Crystal  Space group  Method  Remark  E_form [eV per atom]
intermetallic LaCu2Ga2  No. 129  SCAN  doubtful: it includes the strain energy of another functional's geometry  -0.53
Y3MoN5  Pnma  DFT (r2SCAN)  -  -1.49
CuAuAs2Te2  No. 14  r2SCAN+rVV10  -  -0.03
AcP3O9  No. 20  DFT (r2SCAN)  -  -2.75